Computed values

- PbSe in P4/nmm: LDA cell volume V 104.4 Å³, number of formula units Z 2
- HfZrSn2O8 in Immm: PBEsol cell volume V 298.3 Å³, number of formula units Z 2
- AgCuAl3 in P3m1: PET-MAD-S 1.6 (machine-learned potential) cell volume V (Z = 1) 80.92 Å³, volume per atom 16.18 Å³
- SrPd3O4 in Pm-3n: r2SCAN cell volume V (16 atoms) 199.7 Å³, volume per atom 12.48 Å³